When KNa2SbBr6 in R3, No. 146 is calculated with r2SCAN+rVV10, the first-neighbor distance r(Sb–Br) is 2.78 Å, the first-neighbor distance r(Na–Br) is 2.89 Å and the first-neighbor distance r(K–Br) is 3.17 Å.
When Ce2IrIn8 in P4/mmm, No. 123 is calculated with r²SCAN, the first-neighbor distance r(Ir–In) is 2.77 Å, the first-neighbor distance r(In–In) is 2.94 Å and the first-neighbor distance r(Ce–In) is 3.27 Å.
When LaIn2Sb2 in Cmcm is calculated with r2SCAN+rVV10, the first-neighbor distance r(In–Sb) is 3.10 Å, the first-neighbor distance r(Sb–Sb) is 3.10 Å, the first-neighbor distance r(In–In) is 3.13 Å and the first-neighbor distance r(La–Sb) is 3.28 Å.
We ran r²SCAN on Rh3CuGa2 in P-3m1 and found that its first-neighbor distance r(Rh–Ga) is 2.53 Å and its first-neighbor distance r(Rh–Cu) is 2.59 Å.
When Tl3Ac2BiS6 in C2/m, No. 12 is calculated with r2SCAN+rVV10, the first-neighbor distance r(Bi–S) is 2.85 Å, the first-neighbor distance r(Ac–S) is 2.97 Å and the first-neighbor distance r(Tl–S) is 3.21 Å.
We ran r2SCAN+U+rVV10 on CrCl2F in Immm and found that its first-neighbor distance r(Cr–F) is 1.91 Å and its first-neighbor distance r(Cr–Cl) is 2.35 Å.
We ran r2SCAN+U+rVV10 on Cs3KCo2Cl8 in P-3m1, No. 164 and found that its first-neighbor distance r(Co–Cl) is 2.23 Å, its first-neighbor distance r(K–Cl) is 2.93 Å and its first-neighbor distance r(Cs–Cl) is 3.29 Å.
When BaCa2MgSe4 in Cmcm, No. 63 is calculated with r2SCAN+rVV10, the first-neighbor distance r(Mg–Se) is 2.50 Å, the first-neighbor distance r(Ca–Se) is 2.88 Å and the first-neighbor distance r(Ba–Se) is 3.29 Å.
We ran r2SCAN+rVV10 on CoVSe3 in Ama2 and found that its first-neighbor distance r(Co–Se) is 2.29 Å and its first-neighbor distance r(V–Se) is 2.41 Å.
We ran r²SCAN on Ni4Cu3 in I4/mmm, No. 139 and found that its first-neighbor distance r(Ni–Ni) is 2.42 Å and its first-neighbor distance r(Cu–Cu) is 2.49 Å.
When CaCd2In in Cmcm, No. 63 is calculated with r²SCAN, the first-neighbor distance r(Cd–Cd) is 2.87 Å, the first-neighbor distance r(Cd–In) is 2.96 Å and the first-neighbor distance r(Ca–In) is 3.29 Å.
When LiNpBr4 in Imma, No. 74 is calculated with r2SCAN+rVV10, the first-neighbor distance r(Li–Br) is 2.70 Å and the first-neighbor distance r(Np–Br) is 2.85 Å.
We ran r²SCAN on CaCo4Ga8 in I4/mmm and found that its first-neighbor distance r(Co–Ga) is 2.49 Å and its first-neighbor distance r(Ca–Ga) is 2.88 Å.
We ran r2SCAN+U on PbCrPuO6 in P-31c, No. 163 and found that its first-neighbor distance r(Cr–O) is 1.98 Å, its first-neighbor distance r(Pu–O) is 2.02 Å and its first-neighbor distance r(Pb–O) is 2.52 Å.
When Gd2CoSn4 in Amm2, No. 38 is calculated with r²SCAN, the first-neighbor distance r(Co–Sn) is 2.46 Å, the first-neighbor distance r(Sn–Sn) is 2.94 Å and the first-neighbor distance r(Gd–Sn) is 3.22 Å.
We ran r²SCAN on Ca2MgIr4Ge3 in P-4m2, No. 115 and found that its first-neighbor distance r(Ir–Ge) is 2.44 Å, its first-neighbor distance r(Mg–Ir) is 2.56 Å and its first-neighbor distance r(Ca–Ir) is 3.17 Å.
When PbTeS3 in Pnma, No. 62 is calculated with r2SCAN+rVV10, the first-neighbor distance r(Te–S) is 2.45 Å and the first-neighbor distance r(Pb–S) is 2.87 Å.
When YPt2In7 in I4/mmm is calculated with r²SCAN, the first-neighbor distance r(Pt–In) is 2.75 Å and the first-neighbor distance r(Y–In) is 3.18 Å.
When HfRu4Sn3 in I4/mmm is calculated with r²SCAN, the first-neighbor distance r(Ru–Sn) is 2.75 Å and the first-neighbor distance r(Hf–Ru) is 2.78 Å.
When InPu2F8 in Cm, No. 8 is calculated with r2SCAN+U, the first-neighbor distance r(Pu–F) is 2.29 Å and the first-neighbor distance r(In–F) is 2.72 Å.
We ran r²SCAN on SrSbAsO6 in P312, No. 149 and found that its first-neighbor distance r(As–O) is 1.85 Å, its first-neighbor distance r(Sb–O) is 1.99 Å and its first-neighbor distance r(Sr–O) is 2.54 Å.
We ran r²SCAN on Ba2Ni3Al9 in C2/c, No. 15 and found that its first-neighbor distance r(Ni–Al) is 2.54 Å and its first-neighbor distance r(Ba–Al) is 3.09 Å.
When Ni2RuS4 in Imma, No. 74 is calculated with r²SCAN, the first-neighbor distance r(Ni–S) is 2.16 Å and the first-neighbor distance r(Ru–S) is 2.35 Å.
We ran r²SCAN on CaIn2Ga4 in Cmcm, No. 63 and found that its first-neighbor distance r(Ga–Ga) is 2.44 Å, its first-neighbor distance r(In–Ga) is 2.64 Å and its first-neighbor distance r(Ca–Ga) is 3.29 Å.
When AuZn13 in C2/m, No. 12 is calculated with r²SCAN, the first-neighbor distance r(Zn–Zn) is 2.45 Å and the first-neighbor distance r(Au–Zn) is 2.64 Å.
When Ti2MoRh in P4/mmm, No. 123 is calculated with r²SCAN, the first-neighbor distance r(Ti–Mo) is 2.69 Å and the first-neighbor distance r(Ti–Rh) is 2.69 Å.
When Np2H4S in R-3m is calculated with r²SCAN, the first-neighbor distance r(Np–H) is 2.23 Å and the first-neighbor distance r(H–S) is 2.89 Å.
We ran r2SCAN+rVV10 on C20H44Li2N4 in P-1, No. 2 and found that its first-neighbor distance r(C–H) is 1.09 Å, its first-neighbor distance r(C–N) is 1.45 Å and its first-neighbor distance r(Li–N) is 2.03 Å.
We ran r2SCAN+rVV10 on Cu2OsCl6 in R-3, No. 148 and found that its first-neighbor distance r(Cu–Cl) is 2.22 Å and its first-neighbor distance r(Os–Cl) is 2.34 Å.
When RbEuBi in P4/nmm, No. 129 is calculated with r2SCAN+rVV10, the first-neighbor distance r(Eu–Bi) is 3.32 Å and the first-neighbor distance r(Rb–Bi) is 3.71 Å.
When Ti3TaMn in C2/m, No. 12 is calculated with r²SCAN, the first-neighbor distance r(Ti–Mn) is 2.50 Å, the first-neighbor distance r(Ta–Mn) is 2.61 Å and the first-neighbor distance r(Ti–Ti) is 2.80 Å.
We ran r2SCAN+rVV10 on NaYSnCl6 in P-31c, No. 163 and found that its first-neighbor distance r(Y–Cl) is 2.64 Å, its first-neighbor distance r(Na–Cl) is 2.75 Å and its first-neighbor distance r(Sn–Cl) is 2.84 Å.